First-principles data

1. HfTiFe (Imma): DFT-r2SCAN relative change in magnetic moment per unit volumetric strain, (dM/M)/(dV/V) 2.54, bulk modulus 121 GPa
2. HfZrN2 (C2/m), -0.5% biaxial strain in the (001) plane: DFT-r2SCAN atomic volume 11.7 A^3/atom
3. BiCd₃Br₂Cl (#6): TASK harmonic mean of the directional hole effective masses 0.192 m0
4. Ga₃CoSc₃ (#12): DFT-r2SCAN average Bader charge of Sc 1.53 e, average Bader charge of Co -0.86 e, average Bader charge of Ga -1.24 e
5. ZrHf₂S (#63): DFT-r2SCAN atomic volume 19.0 A^3/atom
6. LuZr3 (Pmm2): DFT-PBEsol (remark: without LO-TO splitting) highest optical phonon frequency at Γ 156 1/cm
7. LuSI (#59), temperature: 300: Boltzmann equation in PET-MAD, on a structure that the potential relaxed and DFT didn't coherence (tunnelling) conductivity normalised to total κ_L at room temperature (BTE, MLIP force constants) 1.00 %, 4ph share of the total scattering rate of heat-carrying phonons at room temperature (phonon BTE with an ML potential) 20.0 %, thermal-conductivity-weighted median phonon mean free path at room temperature from the BTE with a machine-learning interatomic potential 18.1 nm, lattice thermal conductivity κ_a at room temperature (Boltzmann transport, ML potential) 4.90 W/m·K, BTE-calculated LTC along the b axis at room temperature using a machine-learning force field (MLFF) 3.68 W/m·K, κ_L along c at room temperature (MLIP-BTE) 0.25 W/m·K
8. MnPdTe2 (R3m): r2SCAN+rVV10 average interband contribution to Im(ε) in the 800–2500 nm range 20